DFT results

Crystal	Space group	Theory	Result
Bi2MnTe4	#166	r2SCAN+rVV10	absolute value of the spin moment μS at the Mn site (SOC included) 4.46 Bohr magnetons
Pu2Pd2In	#127	r²SCAN	absolute value of the spin moment μS at the Pu site (SOC included) 4.64 Bohr magnetons
NbNi8Pt3	#156	r²SCAN	absolute value of the spin moment μS at the Pt site (SOC included) 0.10 Bohr magnetons; net spin moment μS from a spin-orbit calculation 4.66 μB per formula unit
K2Ce2HfS6	#12	r2SCAN+rVV10	absolute value of the spin moment μS at the Ce site (SOC included) 0.96 Bohr magnetons; net spin moment μS from a spin-orbit calculation 1.98 μB per formula unit
RaFe2(P2O7)2	#2	r2SCAN+U	absolute value of the spin moment μS at the Fe site (SOC included) 4.06 Bohr magnetons
Sr4MnRe2O12	#166	r2SCAN+U	absolute value of the spin moment μS at the Mn site (SOC included) 4.06 Bohr magnetons
NiSb3(PO4)6	#146	r2SCAN+U	absolute value of the spin moment μS at the Ni site (SOC included) 2.17 Bohr magnetons; net spin moment μS from a spin-orbit calculation 2.99 μB per formula unit
UNpIr6	#123	r²SCAN	absolute value of the spin moment μS at the Np site (SOC included) 2.43 Bohr magnetons
TlUOBr4	C2/m	r2SCAN+rVV10	absolute value of the spin moment μS at the U site (SOC included) 0.86 Bohr magnetons
CrSn2	#70	r²SCAN	absolute value of the spin moment μS at the Cr site (SOC included) 3.29 Bohr magnetons
MnPdAu2	#123	r²SCAN	absolute value of the spin moment μS at the Mn site (SOC included) 4.35 Bohr magnetons
Rh3Pt5	#65	r²SCAN	absolute value of the spin moment μS at the Pt site (SOC included) 0.14 Bohr magnetons; net spin moment μS from a spin-orbit calculation 1.61 μB per formula unit
Rb2ScNpTe4	#10	r2SCAN+rVV10	absolute value of the spin moment μS at the Np site (SOC included) 3.67 Bohr magnetons
MnIr4Al3	#47	r²SCAN	absolute value of the spin moment μS at the Mn site (SOC included) 3.77 Bohr magnetons
Rb3NpF6	#14	r2SCAN+U	absolute value of the spin moment μS at the Np site (SOC included) 3.31 Bohr magnetons; net spin moment μS from a spin-orbit calculation 3.89 μB per formula unit